First-principles data

## 2H-SiGe
PBEsol on HSE06 bands+SOC results
electron mobility averaged over all directions at 300 K: 333.9 cm²/Vs
ab-plane electron mobility μe at T = 300 K: 421.3 cm²/Vs
electron mobility along the c axis at 300 K: 159.1 cm²/Vs
average electron mobility μe parallel to the strain plane at 300 K: 421.3 cm²/Vs
μe at 300 K (⊥ strained plane): 159.1 cm²/Vs
c-axis hole mobility at 300 K: 2269 cm²/Vs